Simulation summary

crystal	symmetry	theory	L*	CIELAB a*	CIE 1976 b* coordinate	CIELAB chroma C*
V2CuSb3	#115	r²SCAN	77	-2	-1	2
SrPt3In3	#59	r²SCAN	82	2	10	10
Sc3Ir2PdAl3	#189	r²SCAN	78	0.00	-1	1
Zr4In2N	I41/amd	r²SCAN	78	-1	3	3
Au4SnSb	#216	r²SCAN	78	1	-11	11
RhPd5	Cmmm	r²SCAN	88	0.00	2	2
MnRuPtZn	#216	r²SCAN	79	3	2	3
YbCu2	#74	r²SCAN	83	-1	4	4
Pt2RhSe6	#12	r2SCAN+rVV10	76	0.00	-4	4
LaMnO3	Pm-3m	r2SCAN+U	43	17	22	28
CrRu4Ga3	#139	r²SCAN	76	1	0.00	1
Sc4Ru3Sn	#166	r²SCAN	72	2	1	2